Computed values

At the HSE06 level, AlSnO3 [P-31m] shows a theoretical lowest direct band-gap energy E$_{dir}$ of 3.482 eV.